Calculated properties

PBEsol+D3(BJ) predicts that RbNa2Li3P2 (R-3m) has a unit cell volume (hexagonal axes, 24 atoms) of 506.7 Å³ and a volume per atom of 21.11 Å³.

r2SCAN+rVV10 gives W2SSe3 (Pmm2, #25) a unit cell volume of 240.4 Å³ and a number of formula units Z of 2.

DFT-HSE06 predicts that MgHg3S2Se2 (Fmm2, #42) has a unit cell volume of 859.6 Å³ and a number of formula units Z of 4.

PET-OMAD-S (machine-learned potential) predicts that ordered Zn0.2Cd0.8Se (Cm, #8) has a unit cell volume of 539.3 Å³ and a number of atoms in the cell of 20.

r2SCAN+rVV10 predicts that orthorhombic CsSnBr3 (Pnma) has a unit cell volume (20 atoms) of 754.0 Å³ and a volume per atom of 37.70 Å³.

vdW-DF2 predicts that strontium digermanide (SrGe2) (I41/amd, #141) has a unit cell volume (Z = 4) of 345.0 Å³ and a volume per atom of 28.75 Å³.

DFT-HSE06 gives Y2Ti2SiGe (Imma) a unit cell volume of 495.8 Å³, a number of atoms in the cell of 24 and a volume per atom of 20.66 Å³.

DFT-PBEsol predicts that Pb6CdSnS8 (P2/m, #10) has a unit cell volume (Z = 1) of 394.1 Å³.

DFT-PBEsol predicts that LaY3N4 (Pm-3m, #221) has a unit cell volume of 122.5 Å³ and a number of atoms in the cell of 8.

DFT (LDA) predicts that D03 Cu3Al has a unit cell volume (16 atoms) of 185.4 Å³.

DFT (LDA) predicts that K3NaC4N4 (Fmm2) has a unit cell volume (48 atoms) of 900.0 Å³.

r2SCAN+U gives BaV4F12 (I4/mmm, #139) a unit cell volume (34 atoms) of 517.1 Å³.

DFT-r2SCAN gives LiAgPbO3 (C2/m) a unit cell volume (Z = 4) of 347.3 Å³.

DFT-r2SCAN gives Fe8Co2Si (C2/m, #12) a unit cell volume (Z = 2) of 252.3 Å³ and a volume per atom of 11.47 Å³.

DFT-HSE06 predicts that Pt2GaAsS2 (P21, #4) has a unit cell volume of 203.5 Å³ and a number of atoms in the cell of 12.

DFT-r2SCAN predicts that Ni4Sb (I4/m, #87) has a unit cell volume of 121.0 Å³, a number of atoms in the cell of 10 and a volume per atom of 12.10 Å³.

PET-OMat-S (machine-learned potential) predicts that BaPtZnGa2 (I-4m2) has a unit cell volume (10 atoms) of 224.7 Å³.

r2SCAN+SOC predicts that Nb2B (R3m, #160) has a unit cell volume (hexagonal axes, Z = 6) of 256.5 Å³.

vdW-DF2 gives Hf2Ti3VIn2C2 (Fmmm, #69) a unit cell volume of 676.8 Å³ and a number of atoms in the cell of 40.

DFT-r2SCAN predicts that MgSc3ZrN5 (Cm) has a unit cell volume (Z = 2) of 228.2 Å³.

DFT-PBEsol gives Li6PO5Br (F-43m) a unit cell volume (Z = 4) of 566.1 Å³.

PET-OMAD-S (machine-learned potential) gives Ir3Cu (Pmmm, #47) a unit cell volume of 53.90 Å³ and a number of atoms in the cell of 4.

DFT-PBEsol gives calcium fluosilicate (CaSiF6) (Fm-3m, #225) a unit cell volume (Z = 4) of 488.4 Å³.

PET-OMAD-S (machine-learned potential) predicts that Ba5Ca (Amm2, #38) has a unit cell volume (Z = 2) of 657.7 Å³.